First-principles data

According to r²SCAN+rVV10, a-C₀.₇Si₀.₂H₀.₁ (2.656 g/cc) (remark: a learned potential made the glass) has a Young's modulus of elasticity of 280.606 GPa, an average coordination number Z of 3.602, an average bond length d_avg of 1.698 Å, a per-atom formation energy of 0.448 eV/atom and a scalar pressure of 6.224 GPa. At the r²SCAN+rVV10 level, a-C₀.₆₁H₀.₃₉ (1.629 g/cc) (remark: a learned potential made the glass) shows a Young's modulus of elasticity of 77.107 GPa, an average coordination number Z of 3.242, an average bond length d_avg of 1.436 Å, a per-atom formation energy of 0.145 eV/atom and a scalar pressure of 2.514 GPa. At the r²SCAN+rVV10 level, a-C₀.₅Si₀.₅ (2.487 g/cc) (remark: a learned potential made the glass) shows a Young's modulus of elasticity of 215.797 GPa, an average bond length d_avg of 1.937 Å, a per-atom formation energy of 0.265 eV/atom and a scalar pressure of -12.229 GPa. According to r²SCAN+rVV10, a-Si₀.₂₁C₀.₇₂H₀.₀₇ (1.979 g/cc) (remark: a learned potential made the glass) has a Young's modulus of elasticity of 145.155 GPa, an average coordination number Z of 3.264, an average bond length d_avg of 1.682 Å, a per-atom formation energy of 0.468 eV/atom and a scalar pressure of -1.925 GPa. According to r²SCAN+rVV10, amorphous Si39B32N29 at 2.064 g/cm³ (remark: a learned potential made the glass) has a Young's modulus of elasticity of 116.141 GPa, an average bond length d_avg of 1.881 Å, a per-atom formation energy of -0.303 eV/atom and a scalar pressure of -3.259 GPa. At the r²SCAN+rVV10 level, a-Si₀.₄₉C₀.₄H₀.₁₁ (2.428 g/cc) (remark: a learned potential made the glass) shows a Young's modulus of elasticity of 190 GPa, an average bond length d_avg of 1.961 Å, a per-atom formation energy of 0.180 eV/atom and a scalar pressure of -7.5 GPa. At the r²SCAN+rVV10 level, a-C₇₈Si₂₂ (2.014 g/cc) (remark: a learned potential made the glass) shows a Young's modulus of elasticity of 159.406 GPa, an average coordination number Z of 3.232, an average bond length d_avg of 1.679 Å, a per-atom formation energy of 0.581 eV/atom and a scalar pressure of -3.535 GPa.